Y<sub>4</sub>SiAsSe<sub>2</sub> (P2/m) / DFT-r2SCAN / absorption cross section per particle volume (C<sub>abs</sub>/V) for a small sphere immersed in water, 400 to 700 nm 14 μm²/μm³ / absorption cross section per particle volume (C<sub>abs</sub>/V) for a small sphere immersed in water, 700 to 1350 nm 11 μm²/μm³
La2YAu (Imm2) / DFT-r2SCAN / absorption cross section per particle volume (C<sub>abs</sub>/V) for a small sphere immersed in water, 400 to 700 nm 20 μm²/μm³ / absorption cross section per particle volume (C<sub>abs</sub>/V) for a small sphere immersed in water, 700 to 1350 nm 5.4 μm²/μm³
Hf<sub>3</sub>NiRh<sub>2</sub>Ga<sub>2</sub>Al (Amm2) / DFT-r2SCAN / absorption cross section per particle volume (C<sub>abs</sub>/V) for a small sphere immersed in water, 400 to 700 nm 11 μm²/μm³ / absorption cross section per particle volume (C<sub>abs</sub>/V) for a small sphere immersed in water, 700 to 1350 nm 4.2 μm²/μm³
Ni<sub>5</sub>Ge (Cmmm) / DFT-r2SCAN / absorption cross section per particle volume (C<sub>abs</sub>/V) for a small sphere immersed in water, 400 to 700 nm 17 μm²/μm³ / absorption cross section per particle volume (C<sub>abs</sub>/V) for a small sphere immersed in water, 700 to 1350 nm 3.7 μm²/μm³